Calculated properties

Crystal & Symmetry & Theory & Energy gap at the r²SCANh level [eV] & E$_{g}$,dir − E$_{g}$ (r2SCANh) [eV] \\
\hline
monoclinic TlCr$_{3}$S$_{5}$ & C2/m, monoclinic & r2SCANh & 1.56 & 0.34 \\
hexagonal La$_{3}$NiBSe$_{7}$ & P6$_{3}$, hexagonal & r2SCANh & 1.99 & 0.16 \\